DFT results

1. Hf4GaC2Te (P-6m2): r2SCAN volume of the conventional unit cell 134.4 Å³, number of formula units Z 1, volume per atom 16.80 Å³
2. CrMo4V4 (I4/mmm, #139): MACE-MPA-0 (machine-learned potential) unit-cell volume 259.6 Å³, number of atoms in the cell 18
3. copper(II) titanate (CuTiO3) (C2/m, #12): r2SCAN+U cell volume V 233.6 Å³, number of formula units Z 4, volume per atom 11.68 Å³
4. AcAsS (P2_1/m, #11): r2SCAN cell volume 319.9 Å³, number of atoms in the cell 12
5. Pd4Pt2Si3 (Amm2): PBE cell volume V (Z = 2) 263.1 Å³
6. cubic potassium metatantalate: PBEsol cell volume V 63.29 Å³, number of atoms in the cell 5
7. Al2PAs (P-4m2): LDA conventional cell volume 84.28 Å³, number of formula units Z 1
8. Al2Co3Ge (Cmmm, #65): vdW-DF2 volume of the unit cell 149.7 Å³, number of atoms in the cell 12
9. MoVTaO8 (Cm, #8): MACE-MPA-0 (machine-learned potential) cell volume (22 atoms) 305.7 Å³, volume per atom 13.89 Å³
10. PdCoMn (P3m1, #156): MACE-MPA-0 (machine-learned potential) cell volume V (3 atoms) 40.61 Å³
11. TlSe-type In0.5Ga0.5Se: r2SCAN+rVV10 unit cell volume (16 atoms) 401.6 Å³
12. PbTaCSn (P3m1, #156): rev-vdW-DF2 unit cell volume (12 atoms) 254.5 Å³, volume per atom 21.21 Å³
13. Ca5SrSSe3Te2 (Cm, #8): r2SCAN unit-cell volume (Z = 2) 689.6 Å³
14. TiZrN2 (R-3m, #166): PBEsol cell volume (hexagonal axes) 126.8 Å³, number of formula units Z 3, volume per atom 10.57 Å³
15. Cd3Ir2 (P-3m1, #164): vdW-DF-C09 unit cell volume (5 atoms) 95.12 Å³
16. arsenic sulfoiodide (AsSI) (P2_1/m, #11): rVV10 conventional cell volume (Z = 2) 179.2 Å³